BaPb3Te4 (Cmmm), temperature: 300 by Boltzmann equation in PBEsol => average phonon linewidth-to-frequency ratio at 300 K from the Boltzmann transport equation with PBEsol 11.16 %